DFT results

wolframite-type ScTaO4 in P2/c, F on O's site, site 4g at 0.24 0.12 0.59 by HSE -> emission bandwidth at 300 K for hole capture by a center of charge 0 0.73 eV
CdSiAsP in I2₁2₁2₁, arsenic antisite on the silicon site by r2SCAN with HSE06 band edges -> emission bandwidth at 300 K for hole capture by a center of charge 0 0.25 eV
strontium beryllium nitride (SrBe₂N₂) in I4/mcm, lithium incorporated on the beryllium sublattice by r2SCAN with HSE06 band edges (remark: further charges may be stable) -> PL FWHM (300 K, electron capture, initial charge 0) 0.52 eV
CdBeSe2 in Pna21, interstitial Cd by r2SCAN with HSE06 band edges -> emission bandwidth at 300 K for hole capture by a center of charge +1 0.35 eV